Q: What does r²SCAN+U give for NiIn2O5 (Pnma, #62)?
A: The volume of the unit cell (32 atoms) is 355.8 Å³ and the volume per atom is 11.12 Å³.

Task: estimate the PBEsol result for RhCo3Ni (Imm2, #44).
Answer: volume of the conventional unit cell 111.5 Å³ and number of formula units Z 2

Task: estimate the HSE06 result for LaZrNi2 (Amm2).
Answer: cell volume 154.6 Å³ and number of formula units Z 2

Task: estimate the HSE06 result for SrCuF4 (I4/mcm, #140).
Answer: volume of the unit cell (24 atoms) 345.1 Å³

Q: What does BLYP give for CuHg2GaS4 (I-42m)?
A: The cell volume V is 391.8 Å³, the number of atoms in the cell is 16 and the volume per atom is 24.49 Å³.

Q: What does PBE give for titanium orthosilicate (TiSiO4) (P2, #3)?
A: The cell volume V is 300.3 Å³ and the number of formula units Z is 3.

Q: What does rigid-ion Morse (force field) give for K2NiF4-type Ba2ZrO4?
A: The cell volume V (14 atoms) is 238.5 Å³.

Task: estimate the r²SCAN result for KH2SI (Pmma, #51).
Answer: unit cell volume (10 atoms) 306.1 Å³ and volume per atom 30.61 Å³

Task: estimate the r²SCAN result for zinc(II) sulfide (ZnS) (I4/m, #87).
Answer: conventional cell volume (Z = 8) 372.4 Å³

Task: estimate the PBE result for Ni5CuP (P4/mmm, #123).
Answer: unit cell volume 80.29 Å³, number of atoms in the cell 7 and volume per atom 11.47 Å³

Task: estimate the GFN1-xTB (tight binding) result for InAl3As4 (Pmm2, #25).
Answer: unit-cell volume 180.7 Å³, number of formula units Z 1 and volume per atom 22.59 Å³

Q: What does r²SCAN give for calcite-type gallium borate?
A: The unit cell volume (hexagonal axes, Z = 6) is 258.3 Å³.